DFT results

When MgMoO4 (magnesium molybdate) in P21/c, no. 14 is calculated with r2SCAN+D3(BJ)-ATM, the unit-cell volume (24 atoms) is 637.0 Å³.
When B1 sodium fluoride is calculated with OFR2, the unit cell volume (Z = 4) is 96.80 Å³.
We ran HSE06 hybrid DFT on In4NPSbAs in I-4, no. 82 and found that its unit cell volume (16 atoms) is 399.4 Å³ and its volume per atom is 24.96 Å³.
When CsRbPb2Br6 in P4/mmm, no. 123 is calculated with r2SCAN meta-GGA, the unit cell volume is 416.4 Å³, the number of formula units Z is 1 and the volume per atom is 41.64 Å³.
When Ca3Sn2PbS6 in C2/m, no. 12 is calculated with DFT (PBEsol), the volume of the unit cell is 563.7 Å³ and the number of atoms in the cell is 24.
When SrPbMgMoO6 in I-4, no. 82 is calculated with r2SCAN+rVV10, the unit-cell volume is 246.2 Å³, the number of formula units Z is 2 and the volume per atom is 12.31 Å³.
We ran SevenNet-0 (machine-learned potential) on CSnO4 in C2, no. 5 and found that its unit cell volume (24 atoms) is 271.8 Å³.
When Cs2CdBr2F2 in I4/mmm, no. 139 is calculated with r2SCAN+rVV10, the cell volume is 383.9 Å³ and the number of atoms in the cell is 14.
We ran r2SCAN+U on Fe2O3 (ferric oxide) in Ima2, no. 46 and found that its conventional cell volume is 879.2 Å³, its number of atoms in the cell is 80 and its volume per atom is 10.99 Å³.
We ran DFT (PBEsol) on Sr2BiBr in R-3m, no. 166 and found that its volume of the unit cell (hexagonal axes) is 436.0 Å³ and its number of atoms in the cell is 12.
We ran HSE06 hybrid DFT on V10InGa in C2/m and found that its cell volume is 331.4 Å³, its number of formula units Z is 2 and its volume per atom is 13.81 Å³.
We ran r2SCAN+rVV10 on Hf2NiS4 in Cm and found that its volume of the conventional unit cell (Z = 2) is 261.5 Å³.